Within r²SCAN+SOC, BaPdSi [P213] (remark: The undoped crystal's own electrons and holes change the coefficient by 10 μV/K or more up to 10²¹ per cm³ at 300 K, up to 10²¹ at 600 K and up to 10²¹ at 900 K, and the second set's often at heavier doping and lower temperature too. Those values hang on the overlap, and on giving electrons and holes the same relaxation time. HSE06 gives these bands no gap) is found to have a thermoelectric power of the undoped crystal at 300 K of 8 μV K⁻¹, a thermoelectric power of the undoped crystal at 600 K of 16 μV K⁻¹ and a thermoelectric power of the undoped crystal at 900 K of 24 μV K⁻¹.

Within r²SCAN, SrAl2O4 [Pnma] is found to have an electron density-of-states effective mass of 0.96 m_0, an electron effective density of states (Nc) at 300 K of 2.3e+19 per cm³, an E_CB2 − E_CB1 of 0.21 eV, a mh of 1.8 m_0, a m*_DOS,h of 2.1 m_0 and an effective density of states in the valence band at 300 K of 7.4e+19 per cm³.

a Zr3O(11-20) slab [P6322] (8.4 Å film) was studied in HSE06 (remark: doubtful: it includes the strain energy of another functional's geometry), where its γ_surf equals 2.42 J/m^2.

PbSn5Cl12 [C2/m] was studied in r²SCAN+rVV10, where its E_hull equals 97 meV per atom, its E_coh per atom equals 3.17 eV per atom, its theoretical density equals 3.84 g/cm3 and its ΔHf (incl. SOC) equals -1.136 eV per atom.

a LiAlCl4(100) slab [P21/c] (top layer Cl, then Cl and Al, from the bulk band edges) was studied in r²SCAN, where its E_vac − E_CBM equals 2.57 eV.

HfCoC [P-62m] was studied in r²SCAN, where its shear modulus μ equals 146 GPa, its Young's modulus equals 366 GPa, its ν equals 0.26, its theoretical density equals 12.4 g/cm3, its B equals 251 GPa and its elastic anisotropy (universal index) equals 0.10.

TiAg2 [Cmcm] (on the lattice of TiCu2) was studied in PBEsol (remark: doubtful), where its resistivity ρ at 300 K equals 25.5 μΩ·cm.

Within r²SCAN, a Pt2B(100) slab [P42/mnm] is found to have a γ_surf of 1.32 J/m^2.

Within r²SCAN, an OsBeGe(001) slab [P4/nmm] is found to have a γ_surf of 1.44 J/m^2.

Within WC, Y3ScS8 [P1] (remark: doubtful: it includes the strain energy of another functional's geometry) is found to have an YS2–ScS2 mixing energy (C2/m endmembers as reference) of 10.38 meV per atom.

FeIn2O4 [I41/amd] was studied in HSE06, where its largest sphere-integrated Fe moment magnitude equals 3.42 μB.

Within r²SCAN, LaSc2MgAu4 [R-3m] is found to have a volume of 21.4 Å3/atom.